With r²SCAN+rVV10, we obtain for michenerite (PdBiTe) a bulk modulus of 85 GPa.

Calculations on orthorhombic Cs3SbO4 [Pnma] with r²SCAN+rVV10 yield a bulk modulus of 31 GPa.

With r²SCAN+D4, we obtain for rhombohedral PtBi2Te4 [R-3m] a bulk modulus of 37 GPa.

Calculations on tetragonal NiCoPt2Pd2 [P4mm] (1 + 1 superlattice) with EAM (force field) yield a bulk modulus of 223 GPa.

With DFT-PBEsol, we obtain for orthorhombic Zr3GeN [Cmcm] a bulk modulus of 169 GPa.

With DFT-r2SCAN, we obtain for orthorhombic Rh2MgCa2 [Immm] a bulk modulus of 68 GPa.

Calculations on orthorhombic FeSrNaF6 [P2_12_12_1] with r²SCAN+U yield a bulk modulus of 42 GPa.

Calculations on In6GaP7 [R3m] with DFT-PBEsol yield a bulk modulus of 68 GPa.

Calculations on ZrIr2Zn [P4/mmm] with DFT-r2SCAN yield a bulk modulus of 219 GPa.

Calculations on trigonal InBiTeO6 [P-31c] with DFT-r2SCAN yield a bulk modulus of 138 GPa.

Calculations on YAgGa5 [P4/mmm] with DFT-r2SCAN yield a bulk modulus of 72 GPa.

Calculations on monoclinic Pd2O2F3 [C2/c] with DFT-r2SCAN yield a bulk modulus of 117 GPa.